## tetragonal Sr4Mn3O8Cl2 in I4/mmm
r²SCAN+U results
total magnetic moment: 0.00 μB/formula unit

## rhombohedral Hf2Zr5B4N4 in R3m
r2SCAN meta-GGA results
net magnetic moment: 0.00 μB per formula unit

## Ti2Nb2Ni2C in I-4m2
DFT (PBE) results
total spin moment: 0.00 μB per formula unit

## orthorhombic CsCuO2 in Cmcm
r2SCAN meta-GGA results
total spin moment: 0.00 μB per formula unit

## Ca2AsI in R-3m
HSEsol results
net magnetic moment: 0.00 μB/formula unit

## monoclinic Sr3IrAg in C2/m
r2SCAN meta-GGA results
magnetic moment per formula unit: 0.22 μB

## cubic Be3Fe20C6 in Fm-3m
DFT (PBE) results
remark: another spin order may be lower
total spin moment: 35.32 μB/formula unit

## monoclinic InTeCl in C2/m
r²SCAN+rVV10 results
magnetic moment: 0.00 μB per formula unit

## trigonal Na3CaLaN in P3m1
vdW-DF-cx results
total magnetic moment per formula unit: 0.00 Bohr magnetons

## BiGeTe in P4/nmm
r2SCAN meta-GGA results
magnetic moment per formula unit: 0.00 μB

## orthorhombic Au2TlP2 in Cmcm
r2SCAN meta-GGA results
total spin moment: 0.00 μB/formula unit

## Na3Cr2USe6 in C2/m
r2SCAN meta-GGA results
net moment per formula unit: 9.0 μB

## orthorhombic ZrTa2C2 in Immm
r2SCAN meta-GGA results
magnetic moment per formula unit: 0.00 μB

## hexagonal Hf2Te in P63/mmc
r2SCAN meta-GGA results
magnetic moment: 0.00 μB per formula unit

## tetragonal MgZr4Co5 in P4/mmm
DFT-LDA results
remark: doubtful
magnetic moment: 0.00 μB/formula unit

## NiPtS2 in P42/m
r2SCAN meta-GGA results
magnetic moment: 0.00 μB per formula unit